First-principles data

Rb2Pb4O7 (P-1, No. 2) by r²SCAN -> density 7.40 g/cm³, energy above competing phases -7 meV/atom, cohesive energy 3.78 eV/atom
GaAlBP3 (P3m1, No. 156) by LAK (remark: doubtful: it includes the strain energy of another functional's geometry) -> formation energy -0.34 eV per atom
Janus SnSSe (P3m1), +2% biaxial strain in the (0001) plane by SevenNet-l3i5+D3(BJ) (machine-learned potential) -> energy relative to the unstrained cell 6.747 meV/atom, mean in-plane stress, positive in tension 2.097 GPa
Li6CaCeN4 (P2/m, No. 10) by r²SCAN -> formation energy -0.77 eV per atom
Ir2ZnGa (Fm-3m, No. 225) by GGA-PBEsol -> resistivity at 300 K 3.0 μΩ cm
SrCu4As2 (R-3m, No. 166) by LDA -> density 7.38 g/cm³, states at Fermi level 0.27 per eV per atom
SiClF3 (chlorotrifluorosilane) (R3m, No. 160) by r²SCAN -> theoretical least direct gap 7.30 eV
boron in germanium (001) strained by −1% and exposed to chlorine at Δμ = −0.04 eV by r2SCAN -> surface energy 0.269 J/m², mean surface stress 0.0290 N/m, distance to a phase boundary 0.76 eV, segregation energy 0.316 eV
Pd2CuZn (Fm-3m, No. 225) by r²SCAN -> formation energy -0.42 eV per atom
NaZnAlN2 (P2/m, No. 10) by DD-r2SCANH with spin-orbit coupling -> theoretical band gap 3.39 eV
PdSeCl (C2/m) by r2SCAN+rVV10 -> volume 23.0 Å³ per atom
TiMo3 (R-3m) by EAM (force field) -> shear modulus (Hill average) 101.4 GPa, Young's modulus (Hill average) 262.5 GPa, elastic constant C11 349.5 GPa, elastic constant C12 145.7 GPa, elastic constant C13 142.6 GPa, elastic constant C33 356.5 GPa
CrCl2 (chromium(II) chloride) (P21/c, No. 14) by r2SCAN+rVV10 -> exfoliation energy 13.0 meV/Å²
defect chalcopyrite mercury indium selenide by r2SCAN+rVV10 -> density 6.20 g/cm³, energy above competing phases -22 meV/atom, cohesive energy 2.98 eV/atom [experiment: density = 6.3 g/cm³ (defect chalcopyrite)]
GeSi4C (P3m1, No. 156), neutral F in an interstitial position (F_i), cell size N_atoms = 24 by GGA-PBEsol -> density of states within about 0.4 eV of the Fermi level 0.180 states/eV per atom
LaCd2SbO6 (R-3, No. 148) by r²SCAN -> formation energy -2.03 eV per atom